DFT results

formula & space group & theory & result \\
\hline
PbO₂ & Pnma & r2SCAN+rVV10 & cell volume (Z = 4) 157.6 Å³ \\
HfWO₅ & I4mm & PET-MAD-S 1.6 (machine-learned potential) & cell volume 267.1 Å³; number of formula units Z 2; volume per atom 19.08 Å³ \\
Na₂ZnO₂ & P2₁/c & DFT (r2SCAN) & cell volume (Z = 4) 258.8 Å³ \\
Ag₂CuIn & Imm2 & DFT (PBEsol) & cell volume (Z = 2) 131.4 Å³ \\
CoPt₁₄Cu & Amm2 & DFT (r2SCAN) & cell volume 478.4 Å³; number of formula units Z 2 \\
CdHg₃O₄ & Pm & rVV10 & cell volume 129.6 Å³; number of formula units Z 1; volume per atom 16.20 Å³ \\
Ni₂B₃ & P6₃/mmc & r2SCAN+rVV10 & cell volume (Z = 2) 82.46 Å³ \\
AlB2-type YB₂ & - & DFT-LDA & cell volume 34.58 Å³; number of formula units Z 1 \\
Cd₃Hg₂Se₄Te & Imm2 & SevenNet-l3i5+D3(BJ) (machine-learned potential) & cell volume 602.9 Å³; number of formula units Z 2; volume per atom 30.14 Å³ \\
Na₄SnSe₄ & P4̄2₁c & DFT (PBEsol) & cell volume (18 atoms) 479.1 Å³ \\
CuSCN & Pbca & r2SCANh & cell volume (Z = 8) 521.3 Å³ \\
In₂AlGa₃N₆ & Pm & DFT (r2SCAN) & cell volume (Z = 1) 150.1 Å³; volume per atom 12.51 Å³ \\